First-principles data

According to HSE06+BSE, KGeF3 (P21/m) has a binding energy E_bind of the lowest momentum-direct exciton of 1.800 eV, an EX (lowest bright state) of 3.389 eV and a BSE refractive index at 589 nm of 1.791. According to HSE06+BSE, C5H3ClN2O2 (P1) has a binding energy E_bind of the lowest momentum-direct exciton of 3.157 eV and an EX (lowest bright state) of 2.607 eV. According to HSE06+BSE, delafossite silver aluminate (#166) (biaxially strained by +1.6% in the (0001) plane, cell otherwise fixed) has a binding energy E_bind of the lowest momentum-direct exciton of 0.444 eV, an EX (lowest bright state) of 3.903 eV and a BSE refractive index at 589 nm of 2.468. At the HSE06+BSE level, HfZrO4 (Pc) (+1% biaxial strain in the (001) plane, other dimensions held) shows a binding energy E_bind of the lowest momentum-direct exciton of 0.621 eV, an EX (lowest bright state) of 5.182 eV and a BSE refractive index at 589 nm of 2.302. According to G0W0+BSE, trigonal BaAl2Ti2O8 (#147) has a binding energy E_bind of the lowest momentum-direct exciton of 2.436 eV, an EX (lowest bright state) of 4.720 eV and a BSE refractive index at 589 nm of 1.798. According to HSE06+BSE, monoclinic C2H8FN4O4P (#9) (under 1.5 GPa pressure) has a binding energy E_bind of the lowest momentum-direct exciton of 2.754 eV, an EX (lowest bright state) of 5.073 eV and a BSE refractive index at 589 nm of 1.704. According to HSE06+BSE, CH3F2NOS (P-1) (at 2 GPa) has a binding energy E_bind of the lowest momentum-direct exciton of 2.815 eV, an EX (lowest bright state) of 4.718 eV and a BSE refractive index at 589 nm of 1.662. According to HSE06+BSE, monoclinic AsOF (#4) (ε_biax = +0.5% in the (010) plane) has a binding energy E_bind of the lowest momentum-direct exciton of 1.243 eV, an EX (lowest bright state) of 4.396 eV and a BSE refractive index at 589 nm of 1.950.